Simulation summary

Compound & Case & Method & Remark & Shift of the electron barrier (doped less clean) [eV] \\
\hline
P_Si at the Ti(0001)/4H-SiC(0001) interface & sheet concentration of 0.76×10¹⁴ atoms/cm² & r2SCAN & an idealized interface; this method failed its lab check on Si and Ge & -0.09 \\
Te_Si at the C54-TiSi$_{2}$(010)/Si(001) interface & sheet concentration of 1.35×10¹⁴ atoms/cm² & HSE06 & a nearly equal site gives another shift; an idealized interface; the same calculation in r2SCAN failed its lab check & -0.02 \\